Calculated properties

YAlSi2 (space group P-3m1), neutral Y vacancy, 32-atom cell, from the pure elements
functional: r²SCAN
remark: doubtful
ΔE_f: 3.23 eV

orthorhombic Sb₂S₃(100) covered by tetragonal Ba₂ZnN₂(001)
functional: r²SCAN+rVV10
ideal work of separation: 0.64 J/m2
closest atomic contact across the interface: 3.20 Å
interfacial dipole: -2.43 eV

ZnSnAsP (space group I212121)
functional: r²SCAN
electron-phonon contribution to the band gap temperature coefficient at 300 K (fixed lattice): -0.23 meV/K
band gap ZPR at fixed lattice parameters: -33 meV
explicit electron-phonon contribution to the E_g shift at 300 K (zero-point plus thermal): -82 meV

fibrous red phosphorus (P), Li interstitial (Liᵢ), in the growth environment that most promotes this defect
functional: r²SCAN+rVV10 with HSE06 band edges
E_f(q = +1, E_F = E_VBM): -0.99 eV
E_f(q = 0, E_F = E_VBM): 1.25 eV

amorphous Hf–Ta–Zr–O (18.1 at.% Hf, 9.2 at.% Ta, 4.5 at.% Zr and 68.2 at.% O)
functional: r²SCAN+rVV10
remark: a learned potential made the glass
density: 8.267 g cm⁻³
Young's modulus E: 128.128 GPa
⟨CN_cation⟩: 6.211
average bond length: 2.073 Å
formation energy per atom (E_form): -3.482 eV/atom

AgGaS₂ (silver thiogallate) (space group R3m)
functional: r²SCAN
density: 5.261 g cm⁻³
mean NN distance: 2.437 Å
cell parameter a: 3.571 Å
c-axis lattice parameter: 20.72 Å
shortest interatomic distance involving Ag: 2.410 Å
observed: AgGaS2 (chalcopyrite, I-42d): density 4.72 g/cm³ (X-ray)

LaAu₃Zn₅ (space group P6₃/mmc)
functional: r²SCAN
cell volume per atom: 18.5 A^3/atom

kesterite Cu₂BeSnSe₄
functional: r²SCAN
r2SCAN electronic dielectric constant: 11.06

Mg₂NbMoO₆ (space group R3)
functional: r²SCAN+U
square root of the c-axis mean-square displacement (MSD) of Mg at 298 K: 0.079 Å
298 K rms displacement ⟨u_⊥c²⟩^(1/2) of magnesium atoms: 0.073 Å
square root of the c-axis mean-square displacement (MSD) of Nb at 298 K: 0.056 Å
298 K rms displacement ⟨u_⊥c²⟩^(1/2) of niobium atoms: 0.056 Å
square root of the c-axis mean-square displacement (MSD) of Mo at 298 K: 0.055 Å
298 K rms displacement ⟨u_⊥c²⟩^(1/2) of molybdenum atoms: 0.053 Å

MgSn₂Se₂Te (space group Fmm2)
functional: HSE
calculated minimum vertical band gap: 0.540 eV

Cd2P3I (space group C2/c)
functional: r²SCAN shifted to the HSE06 gap
refractive index at 589 nm for light polarized along b: 3.36
principal refractive index at 589 nm (22° from a): 3.40
RI at 589 nm (31° from the c axis): 3.45

Sc2InS (space group R3m)
functional: r²SCAN
ε′(633 nm): 0.26
absorptive part ε_2 of the complex permittivity for 633 nm light: 19

Ti₄IrCu (space group P4/mmm)
functional: r²SCAN
remark: metallic, and in good metals electrons carry most of the heat
bulk modulus divided by modulus of rigidity: 2.06
longitudinal acoustic velocity: 5.68 km/s
shear-wave speed c_s: 3.09 km/s
Debye-averaged speed of sound: 3.44 km/s
θ_Debye: 413 K
minimum lattice thermal conductivity: 1.1 W/(m K)

cubic CsHgF₃(110) covered by cubic Mg₂Si(110)
functional: r²SCAN+rVV10
ideal work of separation: 2.67 J/m2
closest atomic contact across the interface: 1.89 Å

LiLaNiSi (space group F4̄3m)
functional: DFT-LDA
electron band mass: 0.65 m₀

LaRu₄Sb₁₂ (space group Im3̄)
functional: r²SCAN+rVV10
ΔH_f: -0.42 eV/atom